First-principles data

RbKP3 in Fmmm by r2SCAN+rVV10 => nearest neighbours (P–P) 2.15 Å, nearest neighbours (K–P) 3.33 Å, nearest neighbours (Rb–P) 3.53 Å
As1 La1 P1 Rh2 in P4/nmm, No. 129 by r2SCAN => nearest neighbours (Rh–P) 2.35 Å, nearest neighbours (Rh–As) 2.52 Å, nearest neighbours (La–P) 3.15 Å
Cs2 In1 P1 in Amm2, No. 38 by r2SCAN+rVV10 => energy above hull 75 meV/atom, cohesive energy 2.35 eV/atom, density 4.21 g/cm³
Hf1 Pt2 Se5 Te1 in P3m1, No. 156, biaxially strained by -2.4% in the (0001) plane, cell otherwise fixed by r2SCAN+D3(BJ) => energy relative to the unstrained cell 16.12 meV/atom, mean in-plane stress, positive in tension -4.751 GPa
antifluorite potassium telluride by r2SCAN+rVV10 => bulk over shear modulus 2.17, longitudinal sound speed 3.09 km/s, transverse sound speed 1.65 km/s, mean sound speed 1.85 km/s, Debye temperature 155 K, minimum lattice thermal conductivity 0.28 W/(m K)
SrAgSeCl in P4/nmm by PET-OMAD-S (machine-learned potential) => lowest optical phonon at the zone centre (negative if imaginary) 41.14 cm⁻¹
stack of two InOCl monolayers by r2SCAN+rVV10 => work of separation 0.205 J/m², shear stiffness 17.9 GPa/nm, gap between the layers' outermost nuclei 2.49 Å
NASICON-type NaSn<sub>2</sub>(PO<sub>4</sub>)<sub>3</sub> in R-3, No. 148, 119Sn Mössbauer effect by r2SCAN => mean isomer shift against CaSnO3 or SnO2 -0.33 mm/s
Hg1 Se2 Zn1 in Pna2<sub>1</sub>, No. 33, Hg interstitial (Hg<sub>i</sub>), at the defect's most favorable μ limit by r2SCAN+rVV10 with HSE06 band edges (remark: further charges may be stable) => formation energy with Fermi level in mid gap 1.50 eV
As4 Ge2 Sr3 in P2<sub>1</sub>/c, No. 14 by r2SCAN+rVV10 and r2SCAN => hole Frohlich coupling 0.899, hole polaron binding 21 meV, hole polaron mass 0.90 m_e, mean longitudinal polar phonon 23 meV
CaNi5Ga2 in Immm by r2SCAN => plasma frequency 3.99 eV, rms Fermi velocity 4.62 ×10⁵ m/s, resistivity times mean free path 14.9 ×10⁻¹⁶ Ω m², lowest plasma frequency 2.87 eV, highest plasma frequency 4.80 eV, resistivity times mean free path along best axis 10.7 ×10⁻¹⁶ Ω m²
Mo(110) on YF3(001) (β-YF3 structure) by r2SCAN+rVV10 (remark: this method failed a lab check: a work of adhesion's change between two substrates) => work of separation 0.920 J/m², work of adhesion (at most twice the metal's surface energy) 0.916 J/m², contact angle 137 degrees
As2 Be2 Mg1 in P-3m1, No. 164, p-type transport by r2SCAN with spin–orbit coupling (remark: The undoped crystal's own electrons and holes change the coefficient by 10 μV/K or more up to 10¹⁸ per cm³ at 900 K, and the second set's often at heavier doping and lower temperature too. Those values hang on the gap, and on giving electrons and holes the same relaxation time. r2SCAN usually makes a gap too narrow. HSE06 gives these bands a gap of 0.84 eV) => Seebeck coefficient at 300 K (doping 1e+18 per cm³) 388 μV/K, Seebeck coefficient at 300 K (doping 1e+19 per cm³) 204 μV/K, Seebeck coefficient at 300 K (doping 1e+20 per cm³) 88 μV/K, Seebeck coefficient at 300 K (doping 1e+21 per cm³) 32 μV/K
Au2 In1 Sb2 Sn1 in R3m, No. 160 by PET-OMat-S (machine-learned potential) => bulk modulus 64 GPa
YWN3 in C2/c by r2SCAN => rms displacement along one axis at 298 K (Y) 0.077 Å, rms displacement along one axis at 298 K (W) 0.065 Å, rms displacement along one axis at 298 K (N) 0.089 Å
Fe2 Li2 Np1 O6 in C2/m, No. 12 by r2SCAN+U => electrons per atom (filled shells, Fe 3d) 6.1, band centre from the valence band top (filled shells, Fe 3d) -3.62 eV, electrons per atom (filled shells, Np 6d) 1.7, band centre from the valence band top (filled shells, Np 6d) -5.11 eV, electrons per atom (filled shells, Np 5f) 3.6, band centre from the valence band top (filled shells, Np 5f) -2.77 eV